Calculated properties

Ho5Tm3Ir2Al2 (F-43m) / DFT-r2SCAN / conventional cell volume: 2367 Å³ / number of formula units Z: 8
lutetium silver oxide Lu₃AgO₆ (P1̄) / SevenNet-l3i5 (machine-learned potential) / conventional cell volume (Z = 1): 130.6 Å³
β-magnesium molybdate / r2SCAN+rVV10 / conventional cell volume (48 atoms): 635.0 Å³ / volume per atom: 13.23 Å³
Cu₃In₃SiSe₈ (P4̄) / r2SCAN+rVV10 / conventional cell volume (Z = 1): 364.6 Å³
RbLaSn2O6 (P4/mmm) / MACE-MPA-0 (machine-learned potential) / conventional cell volume: 139.9 Å³ / number of formula units Z: 1
Sn₂SeTe (R3̄m) / PET-OMAD-S (machine-learned potential) / conventional cell volume (hexagonal axes): 685.1 Å³ / number of formula units Z: 6
kotoite-type cobalt orthoborate / r2SCAN+U / conventional cell volume (Z = 2): 209.9 Å³
Mg₃Ir₂Al intermetallic (Fd3̄m) / DFT-r2SCAN / conventional cell volume (96 atoms): 1606 Å³